r2SCAN with HSE06 band edges gives a substitutional In impurity at the Zn site in ZnAl₁₀O₁₆ (R3m, rhombohedral) (at the chemical potential limit most favorable to the defect) a formation energy with Fermi level in mid gap of 0.46 eV.
r2SCAN with HSE06 band edges gives Bi vacancy in BiMgVO5 (P21/c) (in the growth that favours it most) (remark: further charges may be stable) a formation energy with Fermi level in mid gap of 3.45 eV.
r2SCAN with HSE06 band edges gives the Mg self-interstitial in magnesite (MgCO₃) (R3̄c, rhombohedral) (at the chemical potential limit most favorable to the defect) (remark: further charges may be stable) a formation energy with Fermi level in mid gap of 5.34 eV.
r2SCAN+rVV10 with HSE06 band edges predicts that a substitutional P impurity at the N site in C₁₁H₁₀Cu₂I₂N₂S (P1̄, triclinic) (2i site at (0.13, 0.42, 0.38), in equilibrium with the host's decomposition products) has a formation energy with Fermi level in mid gap of -0.02 eV.
r2SCAN+rVV10 with HSE06 band edges gives a substitutional Ho impurity at the Ga site in Ga₄SnSb₂Se (I4̄2m, tetragonal) (at the chemical potential limit most favorable to the defect) a formation energy with Fermi level in mid gap of 2.86 eV.
r2SCAN with HSE06 band edges predicts that a substitutional N impurity at the S site in La₃CuSiS₇ (P6₃, hexagonal) (Wyckoff position 6c at (0.12, 0.59, 0.28), growth conditions giving the defect its lowest formation energy) has a formation energy with Fermi level in mid gap of 2.13 eV.
r2SCAN with HSE06 band edges predicts that a substitutional F impurity at the O site in TiGeO₄ (Cmmm, orthorhombic) (Wyckoff position 4h (0.2, 0, 0.5), at the chemical potential limit most favourable to the defect) (remark: further charges may be stable) has a formation energy with Fermi level in mid gap of -0.96 eV.
r2SCAN with HSE06 band edges predicts that a substitutional Mg impurity at the Y site in 4M-YSeF (site 2e, (x, y, z) = (0.54, 0.25, 0.37), μ limit with the lowest defect E_form) (remark: further charges may be stable) has a formation energy with Fermi level in mid gap of 0.32 eV.
r2SCAN with HSE06 band edges gives a S-site vacancy in NaBS₂ (R3̄c, rhombohedral) (site 18e, (x, y, z) = (0.24, 0, 0.25), μ limit with the lowest defect E_form) (remark: further charges may be stable) a formation energy with Fermi level in mid gap of 2.92 eV.
r2SCAN with HSE06 band edges gives N on O's site in Bi10O12(SeO4)3 (C2) (site 4c at 0.17 0.74 0.97, in equilibrium with the phases into which the crystal would decompose) a formation energy with Fermi level in mid gap of 3.99 eV.
r2SCAN with HSE06 band edges gives the H interstitial in wurtzite GaAs (P6₃mc, hexagonal) (at the chemical potential limit most favorable to the defect) a formation energy with Fermi level in mid gap of 2.22 eV.
r2SCAN+rVV10 with HSE06 band edges predicts that Mg on Zn's site in MgZnSe2 (I-42d) (in the growth that favours it most) has a formation energy with Fermi level in mid gap of 0.02 eV.
r2SCAN+rVV10 with HSE06 band edges predicts that As on Ge's site in GeSiSe3 (C2/m) (in the growth that favours it most) has a formation energy with Fermi level in mid gap of 1.08 eV.
r2SCAN+rVV10 with HSE06 band edges predicts that a Si-site vacancy in Ag₂SiTe₃ (Cc, monoclinic) (at the chemical potential limit most favorable to the defect) has a formation energy with Fermi level in mid gap of 0.95 eV.
r2SCAN with HSE06 band edges gives Mg on Y's site in pyrochlore Y2Ge2O7 (Fd-3m) (in the growth that favours it most) (remark: further charges may be stable) a formation energy with Fermi level in mid gap of 0.12 eV.
r2SCAN with HSE06 band edges predicts that a substitutional Nb impurity at the Zr site in perovskite CaZrS₃ (Pnma, orthorhombic) (at the chemical potential limit most favorable to the defect) (remark: further charges may be stable) has a formation energy with Fermi level in mid gap of 0.57 eV.
r2SCAN+rVV10 with HSE06 band edges predicts that a substitutional Mg impurity at the Ga site in Cu₂InGaTe₂Se₂ (C2, monoclinic) (at the chemical potential limit most favorable to the defect) has a formation energy with Fermi level in mid gap of 0.33 eV.
r2SCAN with HSE06 band edges gives Ga on the Zn site in ZnGaAlO₄ (Imma, orthorhombic) (at the chemical potential limit most favorable to the defect) a formation energy with Fermi level in mid gap of -1.17 eV.
r2SCAN with HSE06 band edges gives Sn on Sb's site in IrSb2 (P21/c) (site 4e at 0.35 0.13 0.62, in the growth that favours it most) a formation energy with Fermi level in mid gap of 0.13 eV.
r2SCAN+rVV10 with HSE06 band edges gives a substitutional Yb impurity at the W site in ordered W₀.₅Mo₀.₅S₂ (P3̄m1, trigonal) (at the chemical potential limit most favorable to the defect) (remark: further charges may be stable) a formation energy with Fermi level in mid gap of 3.61 eV.
r2SCAN with HSE06 band edges gives Al on Mg's site in Mg3ZnO4 (Cmmm) (site 2a at 0 0 0, in the growth that favours it most) a formation energy with Fermi level in mid gap of -0.10 eV.
r2SCAN with HSE06 band edges predicts that a substitutional O impurity at the Bi site in Hf₂RuPdBi₂ (I4̄2d, tetragonal) (at the chemical potential limit most favorable to the defect) has a formation energy with Fermi level in mid gap of 4.71 eV.
r2SCAN+rVV10 with HSE06 band edges gives a substitutional Cr impurity at the Sn site in Ag₂CdSnS₄ (Pc, monoclinic) (at the chemical potential limit most favorable to the defect) a formation energy with Fermi level in mid gap of 1.22 eV.
r2SCAN with HSE06 band edges gives W on the Zn site in ZnWN₂ (P6₃/mmc, hexagonal) (chemical potential limit: equilibrium with host decomposition phases) (remark: further charges may be stable) a formation energy with Fermi level in mid gap of 3.09 eV.